First-principles data

Compound  Symmetry  Case  Theory  Remark  Result
tetragonal CuRb3O2  P41212  -  r²SCAN+U  -  theoretical density 4.17 g/cm³; formation energy ΔEcp relative to the most competing phases 8 meV/atom
I4/mmm MoSi2(110)/P-3m1 Mg3Sb2(0001) junction  -  -  r²SCAN+rVV10  this method failed a lab check: work of separation  ideal work of separation 1.66 J m⁻²
hexagonal TiAmSi3O9  P-6c2  -  r²SCAN+U  -  Am 6d electron count per atom (filled states) 0.7; DOS-weighted average of E − EF over occupied Am 6d states -6.19 eV; Am 5f electron count per atom (filled states) 6.8; DOS-weighted average of E − EF over occupied Am 5f states -0.29 eV; Ti 3d electron count per atom (filled states) 1.9; DOS-weighted average of E − EF over occupied Ti 3d states -6.46 eV
tetragonal Hf3Ba4O10  I4/mmm  calculated at 600 K  r2SCAN  -  cubic anharmonicity of the forces at classical thermal amplitudes as a percentage of the harmonic term 21; four-phonon percentage of the total scattering rate of heat-carrying phonons 21; wave-like tunneling share of κL in percent 26
triclinic V3BiSr2O11  P-1  (001) face, outermost layer O, subsurface O and SrBiO, from the bulk band edges  r2SCAN  -  E_vac − E_VBM 6.47 eV
Mg-ended KMgF3(001) (cubic perovskite type) covered by Mg(0001)  -  -  r²SCAN+rVV10 with HSE06 band edges  -  electron barrier height 3.21 eV
NiFeHfO5  Pmmn  -  r²SCAN+U  -  net spin moment 0.00 μ_B/atom
Li4Cu3Cr3Sb2O16  Cm  -  r²SCAN+U  -  Cu 3d contribution to N(EF) in states per eV per Cu atom 0.25; Cr 3d contribution to N(EF) in states per eV per Cr atom 0.26; Sb 5s contribution to N(EF) in states per eV per Sb atom 0.002; Sb 5p contribution to N(EF) in states per eV per Sb atom 0.020; O 2p contribution to N(EF) in states per eV per O atom 0.074
RaTe2  C2/c  -  r²SCAN+rVV10 shifted to the HSE06 gap  -  long-wavelength refractive index 3.18; ε∞ 10.1; double refraction at long wavelengths 1.889; Δn at 589 nm 0.509; E_onset (direct absorption, α = 1/μm) 1.29 eV
triclinic C17H18BrO2P  P-1  -  r²SCAN+rVV10  -  electric field gradient (EFG) Vzz at phosphorus nuclei 2.30 ×10²¹ V/m²; quadrupole asymmetry parameter for phosphorus 0.44; electric field gradient (EFG) Vzz at bromine nuclei 75.3 ×10²¹ V/m²; quadrupole asymmetry parameter for bromine 0.09; Br quadrupolar coupling constant CQ (absolute value) 562 MHz; highest zero-field quadrupole resonance frequency of the Br nuclei 282 MHz
Fm-3m Au(110)/R3m BaTiO3(11-20) junction  -  -  r²SCAN+rVV10  -  shortest interfacial contact distance 2.17 angstrom; interface dipole 0.930 eV
monoclinic Al2Te3 (dialuminum tritelluride)  Cc  -  r²SCAN+rVV10  -  K/G 1.56; longitudinal sound velocity 3.48 km s⁻¹; shear wave velocity 2.04 km s⁻¹; vm 2.26 km s⁻¹; Debye temperature θD 213 K; minimum lattice thermal conductivity κ_min 0.42 W/mK
beta-K2SO4-type caesium tetrachlorozincate  -  -  r²SCAN+rVV10  -  electric field gradient (EFG) Vzz at zinc nuclei 0.78 ×10²¹ V/m²; quadrupole asymmetry parameter for zinc 0.11; Zn quadrupolar coupling constant CQ (absolute value) 2.30 MHz; highest zero-field quadrupole resonance frequency of the Zn nuclei 0.688 MHz
R3m InGaZnO4(11-20)/P3221 SiO2(10-10) junction  -  -  r²SCAN+rVV10  -  shortest interfacial contact distance 1.61 angstrom; interface dipole -3.64 eV
monoclinic AcK3As2S8  C2/c  -  r²SCAN+rVV10  -  average QTAIM atomic volume of K 21.9 Å3; average QTAIM atomic volume of Ac 23.8 Å3; average QTAIM atomic volume of As 14.1 Å3; average QTAIM atomic volume of S 33.8 Å3
monoclinic Pd8Ge2P  C2/m  -  r2SCAN  -  mean imaginary part of the interband dielectric function from 800 to 2500 nm 26
Cu2ZnSnSe2Te2  C2  +0.75% uniaxial strain along [001]  PBEsol  -  volume per atom 25.3 Å3/atom
monoclinic La6AsP3S2  C2/m  -  r²SCAN+rVV10  -  La 5d contribution to N(EF) in states per eV per La atom 0.46; La 4f contribution to N(EF) in states per eV per La atom 0.067; As 4s contribution to N(EF) in states per eV per As atom 0.001; As 4p contribution to N(EF) in states per eV per As atom 0.084; P 3p contribution to N(EF) in states per eV per P atom 0.064; S 3p contribution to N(EF) in states per eV per S atom 0.046
InP (indium monophosphide)  -  Ti interstitial (Ti_i)  r²SCAN+rVV10 with HSE06 band edges  further charges may be stable  zero-phonon line (ZPL) for electron capture at q = +3 0.91 eV; relaxation energy for electron capture in charge state +3 0.18 eV; mean energy of the phonons coupled to electron capture by a center of charge +3 31 meV; S (Huang–Rhys, lower bound) for e⁻ capture at q = +3 5.8; classical barrier for nonradiative electron capture in the +3 charge state 0.73 eV; emission peak energy for radiative electron capture in charge state +3 0.73 eV
C10H8FeN4O2  P-1  -  r²SCAN+rVV10  -  n-type DOS effective mass 7.5 m_e; effective density of states in the conduction band at 300 K 5.1e+20 cm⁻³; spacing of the two lowest CBs 0.01 eV; hole effective mass 40 m_e; m*_DOS,h 18 m_e; valence band effective density of states Nv at 300 K 1.9e+21 cm⁻³
amorphous aluminum lead silicon oxide (Al0.65Pb0.25Si0.1O1.425)  -  -  r²SCAN+rVV10  a learned potential made the glass  vibrational specific heat (harmonic, T = 100 K) 0.177 J/g·K; vibrational specific heat (harmonic, T = 150 K) 0.262 J/g·K; vibrational specific heat (harmonic, T = 200 K) 0.333 J/g·K; vibrational specific heat (harmonic, T = 250 K) 0.391 J/g·K; vibrational specific heat (harmonic, T = 300 K) 0.437 J/g·K; vibrational specific heat (harmonic, T = 400 K) 0.501 J/g·K
hexagonal FeTi6S2  P-62m  -  r2SCAN  -  hyperbolic bandwidth 0.00 eV; mean imaginary part of the interband dielectric function from 800 to 2500 nm 43
monoclinic Y6Sb3AsS2  C2/m  -  r²SCAN+rVV10  -  real relative permittivity (n² − k²) at 633 nm 7.2; imaginary part of the dielectric constant at a wavelength of 633 nm 7.5
rhombohedral NiBTe3  R-3  -  r2SCAN  -  computed VBM–CBM gap 0.00 eV